Calculated properties

| formula | symmetry | functional | result |
|---|---|---|---|
| Pd | - | PET-OMat-S (machine-learned potential) | unit-cell volume (4 atoms) 61.31 Å³ |
| orthorhombic Ta2NbW3 | No. 65 | DFT-HSE06 | unit-cell volume 200.6 Å³; number of formula units Z 2; volume per atom 16.72 Å³ |